- Ca<sub>2</sub>Au<sub>3</sub>Ga<sub>6</sub> (P-62m, no. 189): DFT (r2SCAN) elastic constant C<sub>11</sub> 127 GPa, elastic constant C<sub>12</sub> 62.7 GPa, elastic constant C<sub>13</sub> 53.1 GPa, elastic constant C<sub>33</sub> 93.6 GPa, elastic constant C<sub>44</sub> 26.9 GPa
- chalcopyrite CuGaS<sub>2</sub>: evGW@r2SCAN theoretical energy band gap 1.92 eV [experiment: band gap = 2.43 eV (chalcopyrite, direct)]
- RhCu<sub>2</sub>Al<sub>4</sub> (R-3m, no. 166): DFT (r2SCAN) ρ<sub>calc</sub> 5.616 g/cm³, average nearest-neighbor distance ⟨d<sub>NN</sub>⟩ 2.476 Å, a-axis lattice constant 4.164 Å, lattice constant c 19.96 Å, average of the 11 shortest interatomic distances from the Cu site 2.638 Å
- Cu2HgSiTeS3 (Cm): DFT (r2SCAN) average on-site harmonic force constant for copper 55 N/m, average on-site harmonic force constant for mercury 65 N/m, average on-site harmonic force constant for silicon 243 N/m, average on-site harmonic force constant for tellurium 150 N/m, average on-site harmonic force constant for sulfur 145 N/m
- ordered K<sub>0.5</sub>Na<sub>0.5</sub>AlSb<sub>4</sub> (P2<sub>1</sub>/m, no. 11): r2SCAN+rVV10 lattice thermal conductivity along the a axis at 300 K from the Boltzmann transport equation with r2SCAN 0.49 W/(m·K), phonon thermal conductivity along b at 300 K from r²SCAN Boltzmann transport calculations 1.95 W/(m·K), r2SCAN BTE lattice thermal conductivity along c at 300 K 0.50 W/(m·K), Λ<sub>50</sub> at 300 K (phonon BTE, r2SCAN) 11.2 nm, isotropic average of the lattice thermal conductivity tensor at 300 K without isotopic disorder (phonon Boltzmann equation, r2SCAN meta-GGA) 0.99 W/(m·K), τ<sub>4ph</sub>⁻¹/τ<sub>tot</sub>⁻¹ for heat-carrying modes (r2SCAN-BTE, T = 300 K) 18.2 %
- VCrNiIr (Pmmm, no. 47): DFT (r2SCAN) T<sub>Curie</sub> 611 K, magnetic ordering temperature in the mean-field approximation 879 K, Weiss constant θ -429 K, magnon energy bandwidth 518 meV
- Fe<sub>6</sub>IrGe (P4/mmm, no. 123): DFT (r2SCAN) magnetic moment at the Ir site 0.96 Bohr magnetons, magnetic moment at the Ge site -0.07 Bohr magnetons
- CaSb2O4 (C2/m): DFT (r2SCAN) median photon energy hν for optical transitions 6.703 eV
- TlTaWO<sub>6</sub> (Ima2, no. 46): r2SCAN + SOC r2SCAN+SOC band gap 3.62 eV
- NiRh<sub>2</sub>Te<sub>4</sub> (Fd-3m, no. 227): DFT (r2SCAN) bare plasma frequency ω<sub>pl</sub> 1.91 eV, root-mean-square Fermi velocity 2.76 ×10⁵ m/s, ρλ 45.8 ×10⁻¹⁶ Ω m²
- Gd4Si2O7S3 (I41/amd): DFT (r2SCAN) occupation n_2p per O atom 5.0, barycentre of the filled part of the O 2p band referenced to the valence band edge E<sub>v</sub> -4.56 eV, occupation n_3p per S atom 4.8, barycentre of the filled part of the S 3p band referenced to the valence band edge E<sub>v</sub> -1.61 eV
- hexagonal Ta<sub>2</sub>GaC (0001) grown on monoclinic SnNb<sub>2</sub>O<sub>6</sub> (100): r2SCAN+rVV10 shortest interatomic distance across the interface 2.15 Å, interface dipole 1.60 eV
- Ca5Si2N6 (C2/m), interstitial H, in the growth that favours it most: r2SCAN with HSE06 band edges ΔH<sub>f</sub> (E<sub>F</sub> = E<sub>VBM</sub> + E<sub>g</sub>/2) 1.15 eV
- Ga<sub>2</sub>AlN<sub>3</sub> (Imm2, no. 44), antisite nitrogen on the aluminum sublattice (N<sub>Al</sub>): r2SCAN with HSE06 band edges 0–0 transition energy for hole capture starting from charge state 0 2.26 eV, reorganization energy for hole capture by the q = 0 defect 1.28 eV, average vibrational quantum for hole capture by a center of charge 0 35 meV, lower bound on the HR factor for hole capture at charge 0 36.8, classical NMP hole-capture barrier (initial charge state 0) 0.19 eV, E<sub>em</sub> (radiative h⁺ capture, initial charge 0) 0.98 eV
- Na2YScSe4 (R-3m): DFT (r2SCAN) formation energy -1.91 eV per atom
- KNa<sub>2</sub>H<sub>3</sub> (Immm, no. 71): DFT (LDA) harmonic mean of the directional hole effective masses 1.472 m0, VRH shear modulus G 14.89 GPa, isotropic Young's modulus in the Voigt–Reuss–Hill (VRH) scheme 36.32 GPa, ν (Hill average) 0.220, polycrystalline longitudinal sound velocity 5.202 km s⁻¹
- Sc<sub>2</sub>C (P-3m1, no. 164): hybrid DFT (HSE06) lowest optical phonon frequency at Γ (imaginary shown as negative) 203.7 cm⁻¹
- Cs<sub>3</sub>NdMo<sub>3</sub>O<sub>12</sub> (Pnma, no. 62): DFT (r2SCAN) CBM effective mass 7.00 m0
- tetragonal MnPt (001) grown on orthorhombic Bi<sub>2</sub>Al<sub>4</sub>O<sub>9</sub> (001): r2SCAN+rVV10 shortest interatomic distance across the interface 2.14 Å, interface dipole 1.13 eV
- ordered PbHf<sub>0.5</sub>Zr<sub>0.5</sub>O<sub>3</sub> (P4/mmm, no. 123), fixed Pb<sub>2</sub>HfTiO<sub>6</sub> cell: hybrid DFT (HSE06) theoretical energy band gap 3.44 eV
- Ca<sub>5</sub>Zn<sub>3</sub> (I4/mcm, no. 140), dilute Nb solute: DFT (r2SCAN) (remark: it replaces Ca) solution energy at the solubility limit 1.72 eV, solute relaxation volume -22.0 Å³ per solute atom, μ<sub>solute</sub> 1.6 Bohr magnetons
- ScHfRuAl (P4mm, no. 99): DFT (r2SCAN) Sc 3d PDOS at E<sub>F</sub> (states/eV/Sc atom) 0.29, Hf 5d PDOS at E<sub>F</sub> (states/eV/Hf atom) 0.39, Ru 4d PDOS at E<sub>F</sub> (states/eV/Ru atom) 0.43, Al 3p PDOS at E<sub>F</sub> (states/eV/Al atom) 0.073
- Fe<sub>5</sub>Ge (C2/m, no. 12): DFT (r2SCAN) magnetic moment 2.15 μB/atom
- NaCl-type SrS, oxygen-on-sulfur substitution (O<sub>S</sub>): r2SCAN+rVV10 with HSE06 band edges E(0/1+) - E<sub>VBM</sub> 0.19 eV, E<sub>CBM</sub> - E(0/1+) 3.26 eV
- Cu<sub>2</sub>InSn (Pmm2, no. 25): DFT (r2SCAN) CIE L* 90, colour parameter a* -2, CIELAB yellow-blue coordinate b* 1, metric chroma C*<sub>ab</sub> 2
- BiTe (Fm-3m, no. 225): r2SCAN+rVV10 ρ<sub>calc</sub> 8.40 g/cm³, atomization energy per atom 2.60 eV per atom, density of states at the Fermi energy 0.703 per eV per atom [experiment: BiTe (tsumoite, P-3m1): density = 8.16 g/cm³ (measured specific gravity)]
- Sn<sub>6</sub>AsTe<sub>3</sub>Se<sub>2</sub> (C2/m, no. 12): r2SCAN+rVV10 Sn 5s PDOS at E<sub>F</sub> (states/eV/Sn atom) 0.15, Sn 5p PDOS at E<sub>F</sub> (states/eV/Sn atom) 0.14, As 4s PDOS at E<sub>F</sub> (states/eV/As atom) 0.021, As 4p PDOS at E<sub>F</sub> (states/eV/As atom) 0.50, Te 5s PDOS at E<sub>F</sub> (states/eV/Te atom) 0.018, Te 5p PDOS at E<sub>F</sub> (states/eV/Te atom) 0.29
- Cs2Si2Se5 (C2/c): r2SCAN+rVV10 mean Bader effective charge Q<sub>B</sub> of Cs 0.82 e, mean Bader effective charge Q<sub>B</sub> of Si 2.24 e, mean Bader effective charge Q<sub>B</sub> of Se -1.22 e
- Ta<sub>2</sub>Rh<sub>2</sub>GaSb (I-42d, no. 122), electrons: HSE06 + SOC 900 K Seebeck coefficient when doped to 1e+18 carriers per cubic centimeter -613 uV/K, 900 K Seebeck coefficient when doped to 1e+19 carriers per cubic centimeter -418 uV/K, 900 K Seebeck coefficient when doped to 1e+20 carriers per cubic centimeter -229 uV/K, 900 K Seebeck coefficient when doped to 1e+21 carriers per cubic centimeter -86 uV/K
- TaIr5 (C2/m): DFT-PBEsol cell volume per atom 14.5 Å³/atom
- PdIn (P6/mmm, no. 191): DFT (LDA) cell volume per atom 19.3 Å³/atom
- Ca<sub>2</sub>Zr<sub>3</sub>O<sub>8</sub> (C2/m, no. 12), evaluated at temperature T = 300 K: DFT (r2SCAN) lattice thermal conductivity κ<sub>L</sub> of an individual 100 nm crystallite along the a axis 3.0 W/(m·K), phonon thermal conductivity in the b direction inside one 100 nm grain 4.5 W/(m·K), lattice contribution to the thermal conductivity along c within one grain of size 100 nm 4.8 W/(m·K)